Compound & Symmetry & Case & Functional & Density of states within about 0.2 eV of the Fermi level [states/eV per atom] \\
\hline
(010) orthorhombic SrCaAg$_3$ surface & #63 & film 13.9 angstroms in thickness & DFT-PBEsol & 0.551 \\